DFT (r2SCAN) gives tetragonal TiZn₂Ga (space group P4/mmm, No. 123) a formation energy of -0.37 eV/atom. DFT (r2SCAN) gives tetragonal Y₂Ni₄CuSb₃ (space group P-4m2, No. 115) a formation energy of -0.60 eV/atom. PET-OMat-S (machine-learned potential) gives orthorhombic Ir₄CuPt₃ (space group Fmm2, No. 42) a formation energy of 0.08 eV/atom. DFT (r2SCAN) gives orthorhombic La₂Au₅Ge₃ (space group Ibam, No. 72) a formation energy of -0.64 eV/atom. DFT (r2SCAN) predicts that orthorhombic LiTlPdO₄ (space group Imma, No. 74) has a formation energy of -0.96 eV/atom. DFT (r2SCAN) predicts that trigonal V₂Mn₃Fe₄AlSi₂ (space group P-3m1, No. 164) has a formation energy of -0.27 eV/atom. DFT (LDA) predicts that trigonal AgIn₂GaF₆ (space group P-3m1, No. 164) (remark: doubtful: it includes the strain energy of another functional's geometry) has a formation energy of -1.95 eV/atom. r2SCAN+U gives monoclinic KTl₂VF₆ (space group P2₁/c, No. 14) a formation energy of -2.71 eV/atom.